Simulation summary

GGA-PBEsol predicts that half-Heusler ScAuSn [#216] has a unit cell volume (12 atoms) of 264.6 Å³.

r²SCAN+rVV10 gives Rb2(IO3)(NO3) [#8] a unit cell volume (20 atoms) of 339.8 Å³ and a volume per atom of 16.99 Å³.

r²SCAN+rVV10 gives Pd7Se4 [#18] a volume of the unit cell of 380.2 Å³ and a number of atoms in the cell of 22.

HSE gives ScRhCuMg [F-43m] a cell volume of 256.9 Å³ and a number of formula units Z of 4.

r²SCAN+D4 predicts that Hg2AuSe2F [#12] has a unit-cell volume of 299.9 Å³, a number of formula units Z of 2 and a volume per atom of 24.99 Å³.

GGA-PBEsol predicts that face-centered cubic Al has a unit cell volume (4 atoms) of 65.11 Å³ and a volume per atom of 16.28 Å³.

r²SCAN+rVV10 predicts that Cs2BrCl5 [#166] has a conventional cell volume (hexagonal axes) of 750.2 Å³ and a number of formula units Z of 3.

GGA-PBEsol predicts that Al5GaP2As3Sb [#8] has a conventional cell volume of 551.3 Å³ and a number of atoms in the cell of 24.